First-principles data

compound, symmetry, case, theory, redness a*, yellowness b*, chroma C*, share of sunlight that a flat surface absorbs [%], transmittance of daylight through a film 10 nm thick [%], width of the hyperbolic range of photon energy [eV]
Ga₈Ge₂O₁₅, "C2/m, monoclinic", "wavelength: 633, thickness: 10", r2SCAN, 28, 12, 31, 72, 89, 1.37